DFT results

Mo₆LaTe₈ [R3̄, #148] by r²SCAN+rVV10 => formation energy relative to the convex hull 27 meV per atom, cohesion energy 4.53 eV/atom, DOS at the Fermi level 0.63 per eV per atom, band-structure Sommerfeld coefficient γ_band 22.4 mJ/(mol K²), D_calc 7.65 g/cm^3, formation energy with SOC -0.502 eV/atom
Ru₄Hf₃Sb [R3̄m, #166] by r²SCAN => formation energy relative to the convex hull 37 meV per atom, cohesion energy 6.54 eV/atom, DOS at the Fermi level 0.48 per eV per atom, band-structure Sommerfeld coefficient γ_band 8.96 mJ/(mol K²), D_calc 13.14 g/cm^3, formation energy with SOC -0.693 eV/atom
BaFe₂IrO₈ [C2/m, #12] by r²SCAN+U => formation energy relative to the convex hull 153 meV per atom, DOS at the Fermi level 0.07 per eV per atom, band-structure Sommerfeld coefficient γ_band 2.0 mJ/(mol K²), D_calc 6.06 g/cm^3, formation energy with SOC -1.435 eV/atom
Zr2Cu3Ga [Fmmm] by r²SCAN => formation energy relative to the convex hull 73 meV per atom, cohesion energy 4.61 eV/atom, DOS at the Fermi level 0.69 per eV per atom, band-structure Sommerfeld coefficient γ_band 9.78 mJ/(mol K²), D_calc 7.75 g/cm^3